{"formula": "Mg3Rb4H10(001)", "sg": "Cmce", "case": "top layer half a plane of H, then Mg, from the bulk band edges", "xc": "r2SCAN meta-GGA", "surface ionization energy [eV]": 5.14}
{"formula": "Ag3PO4 (silver phosphate)", "sg": "I-42m", "case": "(112) surface plane, top layer 3 O, then Ag3P, from the bulk band edges", "xc": "r2SCAN meta-GGA", "surface ionization energy [eV]": 6.12}
{"formula": "Bi2SrB4O10(010)", "sg": "P-1", "case": "top layer half a plane of O, then B, from the bulk band edges", "xc": "HSE06 hybrid DFT", "surface ionization energy [eV]": 6.73}
{"formula": "Ni3MgO4(100)", "sg": "I4/mmm", "xc": "r2SCAN+U", "surface ionization energy [eV]": 5.13}
{"formula": "VMg2BiO6(100)", "sg": "Pnma", "case": "top layer O, then O and V, from the bulk band edges", "xc": "HSE06 hybrid DFT", "surface ionization energy [eV]": 9.05}
{"formula": "VMg4O5(110)", "sg": "I4/m", "case": "top layer MgO, then MgO and VO, from the bulk band edges", "xc": "r2SCAN+U", "surface ionization energy [eV]": 2.79}
{"formula": "Na2Nb2P6O21(11-20)", "sg": "P63/m", "case": "top layer 4 O, then 2 O (out of P2O2), half a plane of O, 2 P (out of P2O2) and P4O, from the bulk band edges", "xc": "HSE06 hybrid DFT", "surface ionization energy [eV]": 11.46}
{"formula": "Ga2CuAsSe2(100)", "sg": "I-4m2", "case": "top layer Ga2CuAsSe2, then Ga2CuAsSe2, from the bulk band edges", "xc": "r2SCAN meta-GGA", "surface ionization energy [eV]": 4.76}
{"formula": "GaBiO3(010)", "sg": "Pmc21", "case": "17.6 Å film", "xc": "HSE06 hybrid DFT", "surface ionization energy [eV]": 5.97}
{"formula": "PbFCl-type yttrium fluorosulfide(001)", "case": "top layer S, then Y, from the bulk band edges", "xc": "HSE06 hybrid DFT", "surface ionization energy [eV]": 7.25}
{"formula": "AlGa2Ag3Se6(110)", "sg": "I-4", "case": "top layer 3 Se, then Ag3GaAl2, from the bulk band edges", "xc": "r2SCAN meta-GGA", "surface ionization energy [eV]": 5.79}
{"formula": "orthorhombic Bi2Se3", "sg": "Pnma", "case": "(100) surface", "xc": "r2SCAN+rVV10", "surface ionization energy [eV]": 5.55}